Simulation summary

Compound & Symmetry & Theory & Remark & Bulk-to-shear modulus ratio & Longitudinal speed of sound [km s⁻¹] & Transverse sound velocity [km s⁻¹] & Average sound velocity [km s⁻¹] & Debye temperature [K] & Minimum lattice thermal conductivity [W/m·K] \\
\hline
monoclinic yttrium nitrate (Y(NO3)3) & #14 & r2SCAN+rVV10 & - & 1.81 & 4.08 & 2.30 & 2.56 & 332 & 0.91 \\
monoclinic C12H14CoLiN10O2 & #15 & r2SCAN+rVV10 & - & 2.79 & 4.27 & 2.10 & 2.36 & 314 & 0.94 \\
tetragonal Sc2CoPt3Si4 (scandium cobalt platinum silicide) & #115 & r²SCAN & metallic, and in good metals electrons carry most of the heat & 2.63 & 5.18 & 2.61 & 2.92 & 348 & 0.93 \\
rhombohedral Zr5S8 (zirconium sulfide) & #166 & r²SCAN & metallic, and in good metals electrons carry most of the heat & 1.57 & 5.70 & 3.34 & 3.71 & 399 & 0.90 \\
cubic La-Co-Sn compound La3CoSn & #221 & r²SCAN & metallic, and in good metals electrons carry most of the heat & 2.10 & 3.58 & 1.93 & 2.16 & 208 & 0.43 \\
orthorhombic Y-Fe-Ga compound YFe6Ga6 & #71 & r²SCAN & metallic, and in good metals electrons carry most of the heat & 1.77 & 5.41 & 3.07 & 3.41 & 420 & 1.1 \\
cubic Pt-Zn-Al compound Pt2Zn3Al & #227 & r²SCAN & metallic, and in good metals electrons carry most of the heat & 3.38 & 4.21 & 1.94 & 2.19 & 262 & 0.73 \\
hexagonal Ca5Ir19P12 (calcium iridium phosphide) & #189 & r²SCAN & metallic, and in good metals electrons carry most of the heat & 2.81 & 5.00 & 2.45 & 2.76 & 332 & 0.90 \\
rhombohedral NiAl2Cr3S8 (nickel aluminum chromium sulfide) & #160 & r²SCAN & - & 1.92 & 6.71 & 3.72 & 4.14 & 476 & 1.2 \\
orthorhombic TiTa2V2B6 (titanium tantalum vanadium boride) & #65 & r²SCAN & metallic, and in good metals electrons carry most of the heat & 1.19 & 8.20 & 5.16 & 5.68 & 793 & 2.3 \\
cubic ordered Mg0.5Zn0.5InF3 & #225 & r²SCAN & - & 2.44 & 4.91 & 2.53 & 2.83 & 352 & 0.97 \\
SrZr4(PO4)6 & R-3 & r²SCAN & - & 1.41 & 6.10 & 3.69 & 4.08 & 495 & 1.2 \\